Computed values

With r²SCAN+U, we obtain for Li4Cr2Si3O10 (space group C2/c) a cell volume (Z = 4) of 826.9 Å³ and a volume per atom of 10.88 Å³.

With PET-OMAD-S (machine-learned potential), we obtain for CuIn (space group C2/m) a volume of the unit cell (8 atoms) of 139.2 Å³.

With HSE03, we obtain for Ti₃Pd₅ (space group P4/mmm) a volume of the unit cell of 122.6 Å³ and a number of atoms in the cell of 8.

Calculations on SrPd₂Cd₂ (space group Pnma) with r²SCAN yield a unit cell volume of 457.0 Å³, a number of atoms in the cell of 20 and a volume per atom of 22.85 Å³.